Calculations on AlTi$_3$C$_4$ (space group Pm-3m) with r²SCAN yield an energy of the highest-frequency phonon mode of 90 meV. With r²SCAN, we obtain for CaRhSn2 (space group Cmcm) an energy of the highest-frequency phonon mode of 26 meV. With r²SCAN, we obtain for Ga$_{16}$Co$_3$Y$_4$ (space group P4/mmm) an energy of the highest-frequency phonon mode of 33 meV. Calculations on Ga$_3$Pt$_2$RuSc$_3$ (space group P-62m) with PBEsol + SOC yield an energy of the highest-frequency phonon mode of 35 meV.